formula  symmetry  theory  result
CrCoAgS3  P3m1, #156  r2SCAN meta-GGA  conventional cell volume (6 atoms) 109.2 Å³
YScAlN3  C2/m  PET-OMat-S (machine-learned potential)  volume of the unit cell 279.5 Å³; number of formula units Z 4
Sr4SiGeO8  F222, #22  AM05  unit-cell volume 875.3 Å³; number of formula units Z 4; volume per atom 15.63 Å³
Cu3V13  P4/mmm, #123  GGA-PBEsol  unit cell volume 202.7 Å³; number of atoms in the cell 16
InAl2ScO6  R3, #146  GGA-PBEsol  volume of the unit cell (hexagonal axes) 299.3 Å³; number of formula units Z 3
ZnSc2O4  Fd-3m, #227  rigid-ion Morse (force field)  unit cell volume (56 atoms) 663.3 Å³; volume per atom 11.85 Å³
Hf  Fm-3m  RPBE  unit cell volume 92.42 Å³; number of atoms in the cell 4
TiOsZnSn  F-43m  r2SCAN meta-GGA  volume of the unit cell 254.6 Å³; number of atoms in the cell 16